{"formula": "Mn₄CuGaC₂", "sg": "P6̄m2", "xc": "r2SCAN", "energy above the convex hull [meV atom⁻¹]": 58, "cohesive energy per atom [eV atom⁻¹]": 4.43, "density of states at the Fermi level [per eV per atom]": 0.23, "unrenormalised electronic heat capacity coefficient [mJ/(mol K²)]": 4.32, "theoretical density [g cm⁻³]": 7.03}
{"formula": "ordered Ta₀.₂Nb₀.₈", "sg": "I4/m", "xc": "r2SCAN", "energy above the convex hull [meV atom⁻¹]": 1, "cohesive energy per atom [eV atom⁻¹]": 6.74, "density of states at the Fermi level [per eV per atom]": 1.35, "unrenormalised electronic heat capacity coefficient [mJ/(mol K²)]": 3.18, "theoretical density [g cm⁻³]": 10.19, "energy of formation including the spin-orbit interaction [eV atom⁻¹]": -0.004, "lab value": "Ta0.2Nb0.8 (alloy, Im-3m): Sommerfeld coefficient 7.25 mJ/(mol K²)"}
{"formula": "Ba₆N₃Te", "sg": "P2₁/m", "xc": "r2SCAN+rVV10", "energy above the convex hull [meV atom⁻¹]": 60, "cohesive energy per atom [eV atom⁻¹]": 3.95, "density of states at the Fermi level [per eV per atom]": 0.10, "unrenormalised electronic heat capacity coefficient [mJ/(mol K²)]": 2.4, "theoretical density [g cm⁻³]": 5.01, "energy of formation including the spin-orbit interaction [eV atom⁻¹]": -0.921}
{"formula": "YCu₃Al₂", "sg": "P6/mmm", "xc": "r2SCAN", "energy above the convex hull [meV atom⁻¹]": 62, "cohesive energy per atom [eV atom⁻¹]": 4.21, "density of states at the Fermi level [per eV per atom]": 0.43, "unrenormalised electronic heat capacity coefficient [mJ/(mol K²)]": 6.06, "theoretical density [g cm⁻³]": 5.87}
{"formula": "Ag₃ZnIn", "sg": "P1̄", "xc": "r2SCAN", "energy above the convex hull [meV atom⁻¹]": 40, "cohesive energy per atom [eV atom⁻¹]": 2.51, "density of states at the Fermi level [per eV per atom]": 0.22, "unrenormalised electronic heat capacity coefficient [mJ/(mol K²)]": 2.55, "theoretical density [g cm⁻³]": 9.49}
{"formula": "Y2Ni4Si2AsP", "sg": "Amm2", "xc": "PBEsol+DMFT", "electronic heat capacity coefficient [mJ/(mol K²)]": 11.63}
{"formula": "Cr₅Ir", "sg": "P4/mmm", "case": "(1 1 0) face, 4.0 Å thick", "xc": "PBEsol+DMFT", "electronic heat capacity coefficient [mJ/(mol K²)]": 24.348}
{"formula": "Re₃FeB₄", "sg": "Pm", "xc": "PBEsol+DMFT", "electronic heat capacity coefficient [mJ/(mol K²)]": 25.824}
{"formula": "MgInGaF₆", "sg": "P312", "xc": "r2SCAN", "constant-volume heat capacity (Cv, 50 K) [J/(mol K)]": 50.4, "constant-volume heat capacity (Cv, 100 K) [J/(mol K)]": 96.3, "constant-volume heat capacity (Cv, 200 K) [J/(mol K)]": 160.2, "constant-volume heat capacity (Cv, 298 K) [J/(mol K)]": 189.0, "constant-volume heat capacity (Cv, 600 K) [J/(mol K)]": 214.2, "constant-volume heat capacity (Cv, 1000 K) [J/(mol K)]": 220.5}
{"formula": "Ce₂PICl", "sg": "P3m1", "xc": "r2SCAN+rVV10", "energy above the convex hull [meV atom⁻¹]": 0.0, "cohesive energy per atom [eV atom⁻¹]": 4.97, "density of states at the Fermi level [per eV per atom]": 0.43, "unrenormalised electronic heat capacity coefficient [mJ/(mol K²)]": 5.10, "theoretical density [g cm⁻³]": 5.09, "energy of formation including the spin-orbit interaction [eV atom⁻¹]": -1.958}
{"formula": "Sc₅ZrRu₄", "sg": "P4/mmm", "xc": "r2SCAN", "energy above the convex hull [meV atom⁻¹]": 117, "cohesive energy per atom [eV atom⁻¹]": 5.57, "density of states at the Fermi level [per eV per atom]": 0.68, "unrenormalised electronic heat capacity coefficient [mJ/(mol K²)]": 16.1, "theoretical density [g cm⁻³]": 6.67}
{"formula": "ScMn3Si2", "sg": "P6/mmm", "xc": "r2SCAN", "energy above the convex hull [meV atom⁻¹]": 89, "cohesive energy per atom [eV atom⁻¹]": 4.27, "density of states at the Fermi level [per eV per atom]": 0.43, "unrenormalised electronic heat capacity coefficient [mJ/(mol K²)]": 6.06, "theoretical density [g cm⁻³]": 5.00}